Computed values

Pt4Rh4Nb [I4/mmm, No. 139], (411) surface plane by r²SCAN -> surface energy per unit area 2.3 J/m²
Ru2WV3, thin (010)-oriented layer, about 13 Å thick ({110} on the underlying cubic axes), with Fe for the outermost Ru by r²SCAN (remark: doubtful: the cells may be in different spin or electronic states, so their differences needn't come from the stated change) -> density of electronic states g(E) within roughly 0.2 eV on either side of the Fermi level 0.754 states/eV per atom
Sn2MoHfSe8 [C2/m, No. 12] by rVV10 (remark: not the ground state) -> density of electronic states g(E) within roughly 0.4 eV on either side of the Fermi level 0.488 states/eV per atom, degree of spin polarisation around E_F 18.68 %, largest atomic spin magnetic moment 0.920 μ_B
Ba6RuPo2 [Fm-3m] by r²SCAN+rVV10 -> magnetic moment 0.0 μ_B/atom
R-3m MoB2(10-14) on P63/mmc Os(10-10) by r²SCAN+rVV10 -> work of separation W_sep 4.80 J/m², minimum atom–atom distance between film and substrate 2.18 Å, CPD -0.38 eV
RhNiSi4 [P4/mmm, No. 123] by PBEsol+DMFT -> maximum dynamically screened moment of a d shell in the paramagnetic state 0.021 μ_B, maximum instantaneous local moment of a d shell 1.123 μ_B, QP mass enhancement 1.030
P-3m1 HfS2(0001) on C2/m Sc2Si2O7(010) by r²SCAN+rVV10 -> work of separation W_sep 0.41 J/m², minimum atom–atom distance between film and substrate 2.72 Å, dipole-induced potential shift at the interface -0.11 eV
GaCsSb4 [Pnma, No. 62] by HSE -> calculated minimum direct energy gap 0.89 eV
CsBe2(BO3)F2 (CBBF) [R32, No. 155] by r²SCAN -> bulk modulus K 59 GPa
Sc6SiP2S3 [C2/m, No. 12] by r²SCAN -> Drude plasma frequency 4.28 eV, square root of the mean-square Fermi velocity 6.82 ×10⁵ m/s, product of electrical resistivity ρ and carrier mean free path λ 18.7 ×10⁻¹⁶ Ω m², lowest Drude plasma frequency 4.07 eV, ω_p,max 4.43 eV, resistivity–mean free path product along the best axis 17.4 ×10⁻¹⁶ Ω m²
InZr3N [Cmcm, No. 63], point defect He_{i} by r²SCAN -> He binding energy (one added atom) -2.41 eV, relaxation volume Ω_rel of an interstitial helium atom 5.8 Å3, change in total magnetic moment of the cell on adding one He atom 0.00 μ_B
Ti2TaSn [P4/mmm] by GGA-PBEsol -> Debye temperature from elastic constants 337.3 K